Calculated properties

At the r2SCAN+rVV10 level, rhombohedral potassium metagallate (R-3m, No. 166) shows a total magnetic moment of 0.00 μB per formula unit.

According to PBEsol, tetragonal FeRh3Al2 (P4/mmm, No. 123) has a total magnetic moment of 4.14 μB per formula unit.

According to HSE06, tetragonal K2MgSnO4 (I-4, No. 82) has a total magnetic moment of 0.00 μB per formula unit.

At the r²SCAN level, cubic Sc3SeS3 (I4_132, No. 214) shows a total magnetic moment of 0.00 μB per formula unit.

According to r2SCAN+rVV10, tetragonal InAlSe2 (I4/mcm, No. 140) has a total magnetic moment of 0.00 μB per formula unit.

According to PBEsol, cubic Sc3NbN4 (Pm-3m, No. 221) has a total magnetic moment of 0.00 μB per formula unit.

According to AM05, monoclinic chromium(II) sulfide (remark: in its own antiferromagnetic order) has a total magnetic moment of 0.00 μB per formula unit.

At the r2SCAN+U level, monoclinic Cr3Sb(PO4)4 (Pm, No. 6) shows a total magnetic moment of 9.00 μB per formula unit.